{"formula": "K2MnV2O7", "sg": "P-421m", "xc": "r2SCAN+U", "lowest optical vibration [cm⁻¹]": 54}